Calculated properties

DFT-LDA run on Ca2Mo2NO5 (P4/mmm) finished: DOS near E_F (about ±0.2 eV) = 0.234 states/eV per atom
MS-B86bl run on Ti2NbSb (P4/mmm) finished: DOS near E_F (about ±0.2 eV) = 0.796 states/eV per atom, mean magnitude of the group velocity on the Fermi surface = 3.173 10⁵ m/s
DFT (PBEsol) run on Sc₂Se (P6₃/mmc) finished: DOS near E_F (about ±0.2 eV) = 1.729 states/eV per atom, orientationally averaged unscreened plasma frequency = 2.541 eV, Drude plasma frequency for light polarized in the basal plane = 2.224 eV, c-axis Drude plasma frequency = 3.078 eV, bulk resistivity × MFP, directional mean = 13.56 10⁻¹⁶ Ω m², (ρλ)_ab = 15.70 10⁻¹⁶ Ω m²
PBEsol+SOC run on Bi₂FeAlO₆ (P4/mmm) finished: DOS near E_F (about ±0.2 eV) = 0.562 states/eV per atom, highest spin magnetic moment among all atomic sites = 2.193 Bohr magnetons, maximum absolute site-resolved orbital moment m_orb = 0.020 Bohr magnetons
DFT (r2SCAN) run on Ti₄TaMo₃Al₂ (P4mm) finished: DOS near E_F (about ±0.2 eV) = 0.759 states/eV per atom
AM05 run on Ca₈PtIn₂ (001) (C2/m), d_slab = 13.5 Å finished: DOS near E_F (about ±0.2 eV) = 0.934 states/eV per atom
rVV10 run on Sn₃TeS₂Se₃ (P3m1) finished: DOS near E_F (about ±0.2 eV) = 0.225 states/eV per atom
DFT (PBEsol) run on silicon diselenide (SiSe₂) (Fd3̄m) finished: DOS near E_F (about ±0.2 eV) = 0.911 states/eV per atom